GeSi3 in P-4m2 by r2SCAN meta-GGA → a-axis length 3.883 Å, c 5.490 Å, D_calc 3.148 g/cm3, mean distance to the closest neighbouring atom 2.370 Å
LaOs2Si2 in I4/mmm by r2SCAN meta-GGA → net magnetic moment μ 0.0 μ_B/atom
SnAu5(11-20) surface in P-62m by r2SCAN meta-GGA → surface formation energy 0.6 J/m2
NiHfSi in F-43m by PET-OMat-S (machine-learned potential) → longitudinal wave speed cL in a polycrystal 5.576 km/s, isotropic aggregate VS 3.205 km/s, θD from elastic constants 420.6 K
wurtzite SiGe in P6_3mc, +2.4% biaxial strain parallel to (11-20), zero out-of-plane strain by Tersoff (force field) → softest optical mode frequency at q = 0 (negative if unstable) 126.2 1/cm
La3SnN in Pm-3m, (211) surface by r2SCAN+rVV10 → WF 2.5 eV
TiCrO5 in P-1 by r2SCAN+rVV10 → D_calc 3.67 g/cm3, energy above the convex hull of competing phases 31 meV atom⁻¹, energy of cohesion 5.66 eV/atom
rock-salt MgS in Fm-3m by r2SCAN+rVV10 → effective hole mass mh* along the direction of largest mass 1.00 m0, separation ΔE between the top valence band and the next lower band at the hole band edge 0.00 eV, closest approach in energy of the next band to the lowest conduction band in the vicinity of the CBM 1.34 eV, minimum splitting between the top two valence bands near the VBM 0.00 eV